[BEEF-vdW] scandium monosulphide(11-20) surface (P6₃/mmc, #194), 5.4 Å film: work function = 3.23 eV
[r2SCAN] YPtCu(001) surface (Cmcm, #63): work function = 3.83 eV
[r2SCAN] C15 Laves phase BaPd₂(100) surface, terminated by a half-occupied layer of Pd, with Ba beneath: work function = 2.84 eV
[r2SCAN] Hf₂S₃, (010)-oriented film, about 11 Å thick, with Te for the outermost S: work function = 4.08 eV
[r2SCAN] HoWC₂(001) surface (Pnma, #62): work function = 4.50 eV
[r2SCAN] NaRhPb₂(170) surface (Cmcm, #63): work function = 3.52 eV
[r2SCAN] Mg₂In(11-20) surface (P-62m, #189), terminated by 2 Mg, with Mg beneath: work function = 3.84 eV
[HSE06] Sc4RuCu2Ga (R-3m), (10-10) surface, 5.3 Å film: work function = 3.37 eV
[optPBE-vdW] Ta₄Ir₅Zn(101) surface (P4/mmm, #123), 11.4 Å film: work function = 4.54 eV
[r2SCAN] U2GaAl3 (R-3m), (01-15) surface: work function = 3.59 eV
[r2SCAN] CoNiSi₂(001) surface (P2₁/m, #11), no spin: work function = 4.63 eV
[PBEsol] CoRhGa₂(210) surface (Fm-3m, #225): work function = 4.59 eV
[r2SCAN+SOC] La2Rh3Zn (P63/mmc), (10-10) surface, 9.6 Å film: work function = 2.80 eV
[r2SCAN] Sc₃IrGa₃Ge₂(11-20) surface (P-62m, #189), Ga-terminated, with 2 Sc beneath: work function = 3.30 eV
[r2SCAN+rVV10] half-Heusler LiGaSn(110) surface: work function = 4.24 eV
[r2SCAN] DyAuAl(100) surface (Pnma, #62), Dy-terminated, with Al beneath: work function = 2.63 eV